Computed values

Task: estimate the r2SCAN with HSE06 band edges result for strontium-site lanthanum (La_Sr) in tetragonal SrGaAlS4 (P4/nbm) (remark: further charges may be stable).
Answer: number of singly occupied orbitals in the +1 charge state 0.00 and number of singly occupied orbitals in the 0 charge state 1

Task: estimate the DFT (r2SCAN) result for monoclinic Zr2ON2 (C2).
Answer: me* 1.70 m₀

Task: estimate the r2SCAN+rVV10 result for PuBr3-type neodymium tribromide (T = 300 K).
Answer: median free path ℓ of the phonons that carry heat 12 nm, median phonon group velocity (heat-carrying modes) 1.6 km/s and median heat-carrier lifetime 7.8 ps

Task: estimate the HSE06 with spin–orbit coupling result for valence-band holes in tetragonal MgBeSn2As4 (I-4).
Answer: maximum PF/τ at room temperature 7.5 ×10¹⁰ W/(m K² s), maximum PF/τ at 600 K 28 ×10¹⁰ W/(m K² s) and maximum PF/τ at 900 K 56 ×10¹⁰ W/(m K² s)

Task: estimate the DFT (r2SCAN) result for triclinic RbMn5S8 (P1).
Answer: magnetization 0.17 T

Task: estimate the r2SCAN+rVV10 result for Y4PtTe3 (Cmmm).
Answer: reflectance at a wavelength of 450 nm 30 %, reflectance at a wavelength of 550 nm 28 %, reflectance at a wavelength of 633 nm 26 % and reflectance at a wavelength of 650 nm 25 %

Task: estimate the r2SCAN+rVV10 result for monoclinic Rb2CuAmCl6 (C2/m).
Answer: absolute value of the nuclear quadrupole coupling constant of copper 20.7 MHz and Cu NQR frequency ν_NQR (highest line) 10.4 MHz

Task: estimate the DFT-PBEsol result for rhombohedral CuGa4MnSe8 (R3m) (using the CuIn4MnSe8 cell parameters).
Answer: net magnetization 0.3 μ_B/atom